1. ordered Cd0.75Zn0.25Se0.75Te0.25 (space group Pm, No. 6): HISS unit cell volume 227.7 Å³, number of atoms in the cell 8
2. Hf2Zr2CN3 (space group P3m1, No. 156): HSE06 conventional cell volume (Z = 1) 95.86 Å³
3. intermetallic W8Hg (space group I4/mmm, No. 139): r2SCAN cell volume V (18 atoms) 294.8 Å³, volume per atom 16.38 Å³
4. neodymium iridium copper germanide (NdIrCuGe2) (space group P4/nmm, No. 129): PBE volume of the conventional unit cell 185.8 Å³, number of atoms in the cell 10
5. strontium zirconium nitride (SrZrN2) (space group I-42d, No. 122): r2SCAN unit-cell volume (Z = 4) 286.1 Å³
6. SnS2 (space group R-3m): LDA unit-cell volume (hexagonal axes, 9 atoms) 201.3 Å³, volume per atom 22.37 Å³
7. Hg2Zn3S2Se3 (space group R3m, No. 160): PET-OMat-S (machine-learned potential) unit cell volume (hexagonal axes) 746.7 Å³, number of formula units Z 3
8. indium gallium aluminum antimonide (In2GaAlSb4) (space group P1, No. 1): PBE volume of the conventional unit cell 531.4 Å³, number of formula units Z 2